First-principles data

* CaZnF4 (101) (I4_1/a)/BiVO4 (11-1) (C2/c) junction, fit 2: r2SCAN+rVV10 work of separation W_sep 1.44 J/m², minimum atom–atom distance between film and substrate 2.29 angstrom, potential step due to the interface dipole -0.522 eV
* ScB2 (11-20) (P6/mmm)/FeS2 (100) (Pa-3) junction: r2SCAN+rVV10 (remark: this method failed a lab check: work of separation) work of separation W_sep 2.46 J/m²
* R-3m Sb2Te2Se(0001) on F-43m InP(111)B: r2SCAN+rVV10 work of separation W_sep 0.414 J/m², minimum atom–atom distance between film and substrate 3.19 angstrom, potential step due to the interface dipole -0.461 eV
* CdS (100) (F-43m)/CuGaO2 (01-12) (R-3m) junction: r2SCAN+rVV10 work of separation W_sep 0.665 J/m², minimum atom–atom distance between film and substrate 2.26 angstrom, potential step due to the interface dipole -0.253 eV
* R-3c Ni3C(01-12) on P-3m1 Ag2BaS2(0001): r2SCAN+rVV10 (remark: this method failed a lab check: work of separation) work of separation W_sep 2.25 J/m²
* Ge2As2Te5 (0001) (P-3m1)/Sb2Te3 (0001) (R-3m) junction: r2SCAN+rVV10 work of separation W_sep 0.362 J/m², minimum atom–atom distance between film and substrate 3.71 angstrom, potential step due to the interface dipole 0.200 eV
* Cu (110) (Fm-3m)/SrY2O4 (101) (Pnma) junction, fit 3: r2SCAN+rVV10 (remark: this method failed a lab check: work of separation) work of separation W_sep 0.984 J/m²
* ZnCl2 (110) (Pna2_1)/YVO4 (110) (I4_1/amd) junction: r2SCAN+rVV10 work of separation W_sep 0.83 J/m², minimum atom–atom distance between film and substrate 1.91 angstrom, potential step due to the interface dipole 1.28 eV
* TaP (103) (I4_1md)/HfS3 (001) (P2_1/m) junction: r2SCAN+rVV10 (remark: this method failed a lab check: work of separation) work of separation W_sep 0.44 J/m²
* TiSi2 (001) (Fddd)/SnSe (100) (Pnma) junction: r2SCAN+rVV10 (remark: this method failed a lab check: work of separation) work of separation W_sep 0.848 J/m²
* SrO (100) (Fm-3m)/SnS2 (0001) (P-3m1) junction: r2SCAN+rVV10 work of separation W_sep 0.401 J/m², minimum atom–atom distance between film and substrate 3.19 angstrom, potential step due to the interface dipole -1.30 eV
* CaF2 (110) (Fm-3m)/CdZnTe2 (100) (P-4m2) [zincblende (110)] junction: r2SCAN+rVV10 work of separation W_sep 0.27 J/m², minimum atom–atom distance between film and substrate 2.26 angstrom, potential step due to the interface dipole -1.28 eV